Calculated properties

When CdZn₂BeTe₄ in P4̄2m is calculated with PBEsol, the unit cell volume is 222.3 Å³, the number of atoms in the cell is 8 and the volume per atom is 27.79 Å³.
We ran r2SCAN on BeLa₂BaO₅ in I4/mcm and found that its unit-cell volume (Z = 4) is 505.4 Å³.
We ran r2SCAN+rVV10 on AlZr₂ in I4/mcm and found that its unit cell volume (Z = 4) is 250.5 Å³ and its volume per atom is 20.88 Å³.
We ran r2SCAN on TiPbO₃ in Amm2 and found that its cell volume V is 126.1 Å³ and its number of formula units Z is 2.
When HfB₄C₂ in I4/mmm is calculated with r2SCAN, the unit-cell volume is 108.8 Å³ and the number of atoms in the cell is 14.
We ran rVV10 on Al₂Ca₂S₂Se₃ in P3̄m1 and found that its volume of the conventional unit cell (9 atoms) is 227.3 Å³ and its volume per atom is 25.25 Å³.
We ran LDA on Mo6GaGe in Pm-3 and found that its unit-cell volume is 116.1 Å³ and its number of atoms in the cell is 8.
We ran CHGNet 0.3.0 (machine-learned potential) on SiGe₃ in P3m1 and found that its unit cell volume is 275.4 Å³ and its number of atoms in the cell is 12.
We ran PBEsol on KScZr2O6 in Amm2 and found that its volume of the conventional unit cell is 278.6 Å³, its number of formula units Z is 2 and its volume per atom is 13.93 Å³.
When Pb₄SSe₂Te in P4/mmm is calculated with PBEsol, the unit cell volume is 232.6 Å³, the number of formula units Z is 1 and the volume per atom is 29.08 Å³.
We ran MACE-MPA-0 (machine-learned potential) on GdSrO₄ in Cm and found that its unit-cell volume (Z = 2) is 187.5 Å³ and its volume per atom is 15.63 Å³.
We ran PBE on VCuCs₂Se₄ in Fddd and found that its volume of the unit cell (Z = 8) is 2165 Å³.